Calculated properties

Within r2SCAN, the 99Ru Mössbauer spectrum of Hf6 Ru1 Zn5 (Cmmm) is found to have a δ(Ru) relative to metallic Ru of 0.14 mm/s, a Ru quadrupole coupling constant of 0.17 mm/s, a zz component of the Ru electric-field-gradient tensor in its principal axis system of 2.17 ×10²¹ V/m² and a quadrupole asymmetry parameter for ruthenium of 0.01.

The 99Ru Mössbauer spectrum of As1 Eu1 Ge1 Ru2 (I4mm) was studied in r2SCAN, where its δ(Ru) relative to metallic Ru equals -0.52 mm/s, its Ru quadrupole coupling constant equals 0.24 mm/s, its zz component of the Ru electric-field-gradient tensor in its principal axis system equals 3.04 ×10²¹ V/m² and its quadrupole asymmetry parameter for ruthenium equals 0.31.